Calculated properties

r2SCAN gives monoclinic La3Pd2Au4 (C2/m) a 400–700 nm absorption cross section per volume of a sphere in water in the small-particle limit of 20 μm²/μm³ and a 700–1350 nm absorption cross section per volume of a sphere in water in the small-particle limit of 8.0 μm²/μm³.
r2SCAN gives hexagonal Sc3NiRh2In3 (P-62m) a 400–700 nm absorption cross section per volume of a sphere in water in the small-particle limit of 15 μm²/μm³ and a 700–1350 nm absorption cross section per volume of a sphere in water in the small-particle limit of 6.7 μm²/μm³.
r2SCAN predicts that hexagonal BaPt3Al2 (P6/mmm) has a 400–700 nm absorption cross section per volume of a sphere in water in the small-particle limit of 31 μm²/μm³ and a 700–1350 nm absorption cross section per volume of a sphere in water in the small-particle limit of 3.8 μm²/μm³.
r2SCAN gives monoclinic Y8IrIn2 (C2/m) a 400–700 nm absorption cross section per volume of a sphere in water in the small-particle limit of 20 μm²/μm³ and a 700–1350 nm absorption cross section per volume of a sphere in water in the small-particle limit of 5.5 μm²/μm³.
r2SCAN predicts that MnIr3 (I4/mmm) has a 400–700 nm absorption cross section per volume of a sphere in water in the small-particle limit of 7.7 μm²/μm³ and a 700–1350 nm absorption cross section per volume of a sphere in water in the small-particle limit of 2.9 μm²/μm³.
r2SCAN predicts that tetragonal TiPdCuAu (I-4m2) has a 400–700 nm absorption cross section per volume of a sphere in water in the small-particle limit of 10 μm²/μm³ and a 700–1350 nm absorption cross section per volume of a sphere in water in the small-particle limit of 4.2 μm²/μm³.
r2SCAN predicts that Ba2MoN3 (Cmce) has a 400–700 nm absorption cross section per volume of a sphere in water in the small-particle limit of 9.8 μm²/μm³ and a 700–1350 nm absorption cross section per volume of a sphere in water in the small-particle limit of 12 μm²/μm³.
r2SCAN predicts that Hf2NiGeSi (C2/m) has a 400–700 nm absorption cross section per volume of a sphere in water in the small-particle limit of 13 μm²/μm³ and a 700–1350 nm absorption cross section per volume of a sphere in water in the small-particle limit of 5.3 μm²/μm³.
r2SCAN gives R1 phase of Au3Zn a 400–700 nm absorption cross section per volume of a sphere in water in the small-particle limit of 22 μm²/μm³ and a 700–1350 nm absorption cross section per volume of a sphere in water in the small-particle limit of 1.6 μm²/μm³.
r2SCAN gives hexagonal YAuGe (P63mc) a 400–700 nm absorption cross section per volume of a sphere in water in the small-particle limit of 13 μm²/μm³ and a 700–1350 nm absorption cross section per volume of a sphere in water in the small-particle limit of 1.8 μm²/μm³.
r²SCAN+rVV10 predicts that TlSe-type In0.5Ga0.5Te (I4/mcm) has a 400–700 nm absorption cross section per volume of a sphere in water in the small-particle limit of 6.1 μm²/μm³ and a 700–1350 nm absorption cross section per volume of a sphere in water in the small-particle limit of 1.0 μm²/μm³.
r2SCAN predicts that orthorhombic Sc5Pd4Ge6 (Immm) has a 400–700 nm absorption cross section per volume of a sphere in water in the small-particle limit of 12 μm²/μm³ and a 700–1350 nm absorption cross section per volume of a sphere in water in the small-particle limit of 4.4 μm²/μm³.
r2SCAN gives LaAg3Ga3 (P21/m) a 400–700 nm absorption cross section per volume of a sphere in water in the small-particle limit of 16 μm²/μm³ and a 700–1350 nm absorption cross section per volume of a sphere in water in the small-particle limit of 4.9 μm²/μm³.
r2SCAN predicts that monoclinic Sc3Zn2Al2 (C2/m) has a 400–700 nm absorption cross section per volume of a sphere in water in the small-particle limit of 14 μm²/μm³ and a 700–1350 nm absorption cross section per volume of a sphere in water in the small-particle limit of 4.9 μm²/μm³.
r2SCAN gives orthorhombic ZrRuZn2 (Pmmn) a 400–700 nm absorption cross section per volume of a sphere in water in the small-particle limit of 11 μm²/μm³ and a 700–1350 nm absorption cross section per volume of a sphere in water in the small-particle limit of 5.2 μm²/μm³.
r2SCAN predicts that LaPd6Si4 (P-6m2) has a 400–700 nm absorption cross section per volume of a sphere in water in the small-particle limit of 18 μm²/μm³ and a 700–1350 nm absorption cross section per volume of a sphere in water in the small-particle limit of 6.4 μm²/μm³.
r2SCAN gives cubic Sr3Rh4Si4 (I-43m) a 400–700 nm absorption cross section per volume of a sphere in water in the small-particle limit of 22 μm²/μm³ and a 700–1350 nm absorption cross section per volume of a sphere in water in the small-particle limit of 8.1 μm²/μm³.
r2SCAN gives orthorhombic IrPd2Zn8 (Immm) a 400–700 nm absorption cross section per volume of a sphere in water in the small-particle limit of 19 μm²/μm³ and a 700–1350 nm absorption cross section per volume of a sphere in water in the small-particle limit of 5.2 μm²/μm³.
r2SCAN predicts that hexagonal MgHf2Cu6 (P6/mmm) has a 400–700 nm absorption cross section per volume of a sphere in water in the small-particle limit of 20 μm²/μm³ and a 700–1350 nm absorption cross section per volume of a sphere in water in the small-particle limit of 3.9 μm²/μm³.
r2SCAN predicts that hexagonal Hf4C2PS (P-6m2) has a 400–700 nm absorption cross section per volume of a sphere in water in the small-particle limit of 16 μm²/μm³ and a 700–1350 nm absorption cross section per volume of a sphere in water in the small-particle limit of 5.4 μm²/μm³.
r2SCAN predicts that cubic BaPdSi (P213) has a 400–700 nm absorption cross section per volume of a sphere in water in the small-particle limit of 17 μm²/μm³ and a 700–1350 nm absorption cross section per volume of a sphere in water in the small-particle limit of 6.6 μm²/μm³.
r2SCAN predicts that orthorhombic Nb12PtGa3 (Pmmm) has a 400–700 nm absorption cross section per volume of a sphere in water in the small-particle limit of 11 μm²/μm³ and a 700–1350 nm absorption cross section per volume of a sphere in water in the small-particle limit of 3.7 μm²/μm³.
r2SCAN gives V2ZnC (R3m) a 400–700 nm absorption cross section per volume of a sphere in water in the small-particle limit of 14 μm²/μm³ and a 700–1350 nm absorption cross section per volume of a sphere in water in the small-particle limit of 4.8 μm²/μm³.
r2SCAN predicts that orthorhombic Pd2AgAu (Imma) has a 400–700 nm absorption cross section per volume of a sphere in water in the small-particle limit of 20 μm²/μm³ and a 700–1350 nm absorption cross section per volume of a sphere in water in the small-particle limit of 5.2 μm²/μm³.
r2SCAN predicts that Ca2Rh2Ge (C2/c) has a 400–700 nm absorption cross section per volume of a sphere in water in the small-particle limit of 17 μm²/μm³ and a 700–1350 nm absorption cross section per volume of a sphere in water in the small-particle limit of 5.6 μm²/μm³.